Calculated properties

formula & symmetry & method & result \\
\hline
tetragonal Ca$_2$Pd$_5$P$_2$ & P4/mmm & r²SCAN & mean Bader charge (Ca) 1.39 e; mean Bader charge (Pd) -0.42 e; mean Bader charge (P) -0.34 e \\
monoclinic K$_2$Po$_5$ & C2/m & r2SCAN+rVV10 & mean Bader charge (K) 0.80 e; mean Bader charge (Po) -0.32 e \\
Na4In3SbSe8 & R-3m & r2SCAN+rVV10 & mean Bader charge (Na) 0.85 e; mean Bader charge (In) 1.27 e; mean Bader charge (Sb) 1.09 e; mean Bader charge (Se) -1.04 e \\
monoclinic Ag$_2$NpI$_8$ & C2/m & r2SCAN+rVV10 & mean Bader charge (Ag) 0.30 e; mean Bader charge (Np) 1.88 e; mean Bader charge (I) -0.31 e \\
monoclinic ScMn$_2$Pd$_8$ & C2/m & r²SCAN & mean Bader charge (Sc) 1.67 e; mean Bader charge (Mn) 0.89 e; mean Bader charge (Pd) -0.43 e \\
AlScSe3 & Ama2 & r2SCAN+rVV10 & mean Bader charge (Sc) 1.82 e; mean Bader charge (Al) 2.23 e; mean Bader charge (Se) -1.35 e \\
orthorhombic La$_2$Ni$_3$Al$_5$ & Ibam & r²SCAN & mean Bader charge (La) 1.33 e; mean Bader charge (Ni) -1.97 e; mean Bader charge (Al) 0.65 e \\
monoclinic Na$_3$Mn$_2$Se$_4$ & C2/c & r2SCAN+rVV10 & mean Bader charge (Na) 0.86 e; mean Bader charge (Mn) 1.06 e; mean Bader charge (Se) -1.17 e \\
hexagonal Hf$_3$Zr$_3$FeTe$_2$ & P$\bar{6}$2m & r²SCAN & mean Bader charge (Hf) 0.84 e; mean Bader charge (Zr) 0.98 e; mean Bader charge (Fe) -2.06 e; mean Bader charge (Te) -1.70 e \\
orthorhombic CuAg$_2$Ga$_8$ & Immm & r²SCAN & mean Bader charge (Cu) -0.43 e; mean Bader charge (Ag) -0.31 e; mean Bader charge (Ga) 0.13 e \\
monoclinic RhPd$_8$Ag$_2$ & C2/m & r²SCAN & mean Bader charge (Rh) 0.16 e; mean Bader charge (Pd) -0.05 e; mean Bader charge (Ag) 0.13 e \\
rhombohedral Y$_8$SiTe$_4$S$_3$ & R$\bar{3}$m & r2SCAN+rVV10 & mean Bader charge (Y) 1.68 e; mean Bader charge (Si) -2.34 e; mean Bader charge (Te) -1.43 e; mean Bader charge (S) -1.78 e \\
cubic SrLaFeTiO$_6$ & F$\bar{4}$3m & r2SCAN+U & mean Bader charge (Sr) 1.63 e; mean Bader charge (La) 2.19 e; mean Bader charge (Fe) 1.94 e; mean Bader charge (Ti) 2.36 e; mean Bader charge (O) -1.35 e \\
Hf6CoAl2 & P-62m & r²SCAN & mean Bader charge (Hf) 0.82 e; mean Bader charge (Co) -2.20 e; mean Bader charge (Al) -1.36 e \\
tetragonal La$_2$RhAu$_3$Sn$_4$ & P$\bar{4}$m2 & r²SCAN & mean Bader charge (La) 1.62 e; mean Bader charge (Rh) -0.88 e; mean Bader charge (Au) -1.14 e; mean Bader charge (Sn) 0.27 e \\
tetragonal Ca$_3$Mg$_2$In & P4/mmm & r²SCAN & mean Bader charge (Ca) 1.24 e; mean Bader charge (Mg) -1.03 e; mean Bader charge (In) -1.66 e \\
GaSnO(BO3) & Pnma & r²SCAN & mean Bader charge (Ga) 2.03 e; mean Bader charge (Sn) 1.43 e; mean Bader charge (B) 2.41 e; mean Bader charge (O) -1.47 e \\
rhombohedral K$_2$Mn(SeO$_3$)$_2$ & R$\bar{3}$m & r2SCAN+U & mean Bader charge (K) 0.87 e; mean Bader charge (Mn) 1.57 e; mean Bader charge (Se) 1.97 e; mean Bader charge (O) -1.21 e \\
cubic Ca$_3$InN & Pm$\bar{3}$m & r²SCAN & mean Bader charge (Ca) 1.35 e; mean Bader charge (In) -1.99 e; mean Bader charge (N) -2.06 e \\
Pd4AgZn15 & P4/mmm & r²SCAN & mean Bader charge (Pd) -0.65 e; mean Bader charge (Ag) -0.38 e; mean Bader charge (Zn) 0.20 e \\
hexagonal Zr$_3$Ti$_3$Ga$_2$Si & P$\bar{6}$2m & r²SCAN & mean Bader charge (Zr) 1.16 e; mean Bader charge (Ti) 0.92 e; mean Bader charge (Ga) -1.91 e; mean Bader charge (Si) -2.46 e \\
tetragonal MnRuRh$_6$ & P4/mmm & r²SCAN & mean Bader charge (Mn) 0.90 e; mean Bader charge (Ru) 0.25 e; mean Bader charge (Rh) -0.19 e \\
monoclinic RaSrLuBiO$_6$ & Pc & r²SCAN & mean Bader charge (Ra) 1.61 e; mean Bader charge (Sr) 1.64 e; mean Bader charge (Lu) 2.19 e; mean Bader charge (Bi) 2.58 e; mean Bader charge (O) -1.34 e \\
NH4MgPO4·6H2O & Pmn21 & r2SCAN+rVV10 & mean Bader charge (N) -1.20 e; mean Bader charge (H) 0.61 e; mean Bader charge (Mg) 1.78 e; mean Bader charge (P) 3.86 e; mean Bader charge (O) -1.42 e \\
RbTlGeOSe2 & C2/m & r2SCAN+rVV10 & mean Bader charge (Rb) 0.83 e; mean Bader charge (Tl) 0.51 e; mean Bader charge (Ge) 1.60 e; mean Bader charge (O) -1.29 e; mean Bader charge (Se) -0.83 e \\
orthorhombic Ti$_4$Pd$_3$Pt & Pmmm & r²SCAN & mean Bader charge (Ti) 1.38 e; mean Bader charge (Pd) -1.29 e; mean Bader charge (Pt) -1.66 e \\
rhombohedral RaGe$_7$P$_{12}$ & R$\bar{3}$ & r²SCAN & mean Bader charge (Ra) 1.53 e; mean Bader charge (Ge) 0.57 e; mean Bader charge (P) -0.46 e \\
monoclinic CuHgPO$_4$ & C2/m & r²SCAN & mean Bader charge (Cu) 1.23 e; mean Bader charge (Hg) 0.69 e; mean Bader charge (P) 3.86 e; mean Bader charge (O) -1.45 e \\
Ba4ErRu3O12 & Cm & r²SCAN & mean Bader charge (Ba) 1.62 e; mean Bader charge (Er) 2.16 e; mean Bader charge (Ru) 1.84 e; mean Bader charge (O) -1.18 e \\
K2NbF7 & P21/c & r²SCAN & mean Bader charge (K) 0.92 e; mean Bader charge (Nb) 3.15 e; mean Bader charge (F) -0.71 e \\
tetragonal Ti$_{10}$NiSb$_5$ & I422 & r²SCAN & mean Bader charge (Ti) 0.98 e; mean Bader charge (Ni) -1.46 e; mean Bader charge (Sb) -1.67 e \\
AuRh2Te4 & C2/m & r²SCAN & mean Bader charge (Au) -0.16 e; mean Bader charge (Rh) -0.17 e; mean Bader charge (Te) 0.12 e \\